Computed values

r2SCAN gives LaEu3Si4 [Pmm2] an average Bader volume of La of 25.4 Å^3, an average Bader volume of Eu of 22.2 Å^3 and an average Bader volume of Si of 27.4 Å^3.
r2SCAN gives LaBaF₆ [P1̄] an average Bader volume of Ba of 23.5 Å^3, an average Bader volume of La of 17.4 Å^3 and an average Bader volume of F of 14.4 Å^3.
r2SCAN predicts that Y2AuZn [Pm] has an average Bader volume of Y of 17.2 Å^3, an average Bader volume of Au of 32.9 Å^3 and an average Bader volume of Zn of 26.7 Å^3.
r2SCAN+rVV10 predicts that B1 cerium antimonide has an average Bader volume of Ce of 23.5 Å^3 and an average Bader volume of Sb of 43.6 Å^3.
r2SCAN+rVV10 predicts that C₄H₁₂N₆NiS₂ [P2₁/c] has an average Bader volume of Ni of 13.3 Å^3, an average Bader volume of C of 7.4 Å^3, an average Bader volume of N of 13.0 Å^3, an average Bader volume of H of 4.6 Å^3 and an average Bader volume of S of 26.3 Å^3.
r2SCAN predicts that YScOSe2 [P4/nmm] has an average Bader volume of Y of 13.7 Å^3, an average Bader volume of Sc of 11.1 Å^3, an average Bader volume of O of 12.6 Å^3 and an average Bader volume of Se of 33.0 Å^3.
r2SCAN gives Y4ZrP5 [I4/mmm] an average Bader volume of Y of 14.7 Å^3, an average Bader volume of Zr of 14.8 Å^3 and an average Bader volume of P of 29.1 Å^3.
r2SCAN gives Ta₂Bi₂PbO₉ [Cmcm] an average Bader volume of Pb of 18.2 Å^3, an average Bader volume of Bi of 19.2 Å^3, an average Bader volume of Ta of 9.0 Å^3 and an average Bader volume of O of 13.1 Å^3.
r2SCAN gives Zn₃Pd₂Mg₂ [C2/m] an average Bader volume of Mg of 6.4 Å^3, an average Bader volume of Pd of 24.8 Å^3 and an average Bader volume of Zn of 17.0 Å^3.
r2SCAN+U gives Fe₂K₃O₄ [Fdd2] an average Bader volume of K of 18.7 Å^3, an average Bader volume of Fe of 11.0 Å^3 and an average Bader volume of O of 16.3 Å^3.
r2SCAN predicts that TmH2 [Fm-3m] has an average Bader volume of Tm of 15.4 Å^3 and an average Bader volume of H of 8.5 Å^3.
r2SCAN gives Zn₈Au₃Sr₃ [Immm] an average Bader volume of Sr of 18.7 Å^3, an average Bader volume of Au of 25.8 Å^3 and an average Bader volume of Zn of 19.1 Å^3.